GaAlO3 (R32, no. 155), calculated at 300 K by DFT-r2SCAN → phonon frequency below which 50% of the heat is carried 94 cm⁻¹, phonon frequency below which 90% of the heat is carried 265 cm⁻¹
Sc2Ti2O7 (C2/m, no. 12), calculated at 600 K by DFT-r2SCAN → phonon frequency below which 50% of the heat is carried 76 cm⁻¹, phonon frequency below which 90% of the heat is carried 376 cm⁻¹
Y6Al2SiS14 (P3, no. 143), calculated at 300 K by DFT-r2SCAN → phonon frequency below which 50% of the heat is carried 43 cm⁻¹, phonon frequency below which 90% of the heat is carried 90 cm⁻¹
AlSbSe4 (C2/m, no. 12), calculated at 300 K by r²SCAN+rVV10 → phonon frequency below which 50% of the heat is carried 48 cm⁻¹, phonon frequency below which 90% of the heat is carried 100 cm⁻¹
MgPtTeO6 (P-31c), at 300 K by DFT-r2SCAN → phonon frequency below which 50% of the heat is carried 94 cm⁻¹, phonon frequency below which 90% of the heat is carried 170 cm⁻¹
Sr5Bi2O2 (P4/mmm, no. 123), calculated at 300 K by r²SCAN+rVV10 → phonon frequency below which 50% of the heat is carried 48 cm⁻¹, phonon frequency below which 90% of the heat is carried 139 cm⁻¹
BaTeO4 (barium tellurate) (P21/c, no. 14), calculated at 300 K by DFT-r2SCAN → phonon frequency below which 50% of the heat is carried 46 cm⁻¹, phonon frequency below which 90% of the heat is carried 307 cm⁻¹
CaTi2SnO6 (Amm2, no. 38), calculated at 600 K by DFT-r2SCAN → phonon frequency below which 50% of the heat is carried 74 cm⁻¹, phonon frequency below which 90% of the heat is carried 469 cm⁻¹
CdPdF6 (R-3), at 300 K by DFT-r2SCAN → phonon frequency below which 50% of the heat is carried 35 cm⁻¹, phonon frequency below which 90% of the heat is carried 109 cm⁻¹
Zn2Sn2Sb3As (C2), at 600 K by r²SCAN+rVV10 → phonon frequency below which 50% of the heat is carried 32 cm⁻¹, phonon frequency below which 90% of the heat is carried 79 cm⁻¹
Pb3O4 (trilead tetraoxide) (Pbam, no. 55), calculated at 300 K by DFT-r2SCAN → phonon frequency below which 50% of the heat is carried 46 cm⁻¹, phonon frequency below which 90% of the heat is carried 224 cm⁻¹
Co5RhO8 (R-3m, no. 166), calculated at 600 K by r²SCAN+U → phonon frequency below which 50% of the heat is carried 95 cm⁻¹, phonon frequency below which 90% of the heat is carried 251 cm⁻¹
BiIn2S4 (P4/nnc, no. 126), calculated at 300 K by r²SCAN+rVV10 → phonon frequency below which 50% of the heat is carried 29 cm⁻¹, phonon frequency below which 90% of the heat is carried 98 cm⁻¹
Al5P3S3 (Pmm2, no. 25), calculated at 300 K by DFT-r2SCAN → phonon frequency below which 50% of the heat is carried 76 cm⁻¹, phonon frequency below which 90% of the heat is carried 182 cm⁻¹
Ba3LaInO6 (R-3c, no. 167), calculated at 600 K by DFT-r2SCAN → phonon frequency below which 50% of the heat is carried 47 cm⁻¹, phonon frequency below which 90% of the heat is carried 208 cm⁻¹
NaTbGeO4 (Pnma, no. 62), calculated at 600 K by DFT-r2SCAN → phonon frequency below which 50% of the heat is carried 53 cm⁻¹, phonon frequency below which 90% of the heat is carried 156 cm⁻¹